First-principles data

r2SCAN+rVV10 gives Ti<sub>4</sub>NiBi<sub>2</sub> (space group I4/mcm) a mass per unit volume of 8.27 g cm⁻³, an energy above the convex hull of competing phases of -52 meV/atom, a cohesive energy of 4.59 eV atom⁻¹ and a DOS at the Fermi level of 0.42 per eV per atom. r²SCAN predicts that RbGeH<sub>3</sub> (space group P2<sub>1</sub>/m) has a conduction-band effective mass 4° off the bc-plane normal of 0.41 m₀, a conduction-band effective mass along b of 0.65 m₀ and an effective electron mass at 4° to the c direction of 1.4 m₀. HSE gives K<sub>2</sub>SrAcO<sub>4</sub> (space group P2/m) a theoretical bandgap of 0.66 eV. r²SCAN predicts that Co<sub>4</sub>Ni<sub>4</sub>Ir (space group C2/m) has a magnitude of m<sub>s</sub>(Co) with SOC of 2.01 Bohr magnetons, a magnitude of m<sub>s</sub>(Ni) with SOC of 0.75 Bohr magnetons, a magnitude of m<sub>s</sub>(Ir) with SOC of 0.74 Bohr magnetons and a net spin magnetisation including spin-orbit coupling of 11.05 μB per formula unit. HSEsol gives Tl<sub>2</sub>Si<sub>2</sub>O<sub>5</sub> (space group Pbcn) an atomic volume of 17.1 Å3/atom. r²SCAN gives La<sub>2</sub>Ti<sub>4</sub>O<sub>11</sub> (space group P321) a mass per unit volume of 5.41 g cm⁻³ and a cohesive energy of 6.83 eV atom⁻¹. r2SCAN+U predicts that Ba3UHf2O9 (space group P-3m1) has an electron DOS mass m<sub>de</sub> of 0.91 m₀, an effective DOS N<sub>c</sub> (T = 300 K) of 2.2e+19 per cm³, a separation between the lowest conduction band and the next one of the same spin of 0.00 eV, an opposite-spin CB edge relative to the overall CB minimum of 0.14 eV, a hole effective mass of 5.1 m₀ and a valence-band density-of-states effective mass of 3.4 m₀. r²SCAN predicts that orthorhombic BaCu<sub>2</sub>Se<sub>2</sub> has a principal component of the electric field gradient at the barium site of -5.18 ×10²¹ V/m², a Ba quadrupolar asymmetry parameter η<sub>Q</sub> of 0.03, a Ba quadrupolar coupling magnitude of 29.6 MHz and a highest NQR transition frequency for Ba of 14.8 MHz.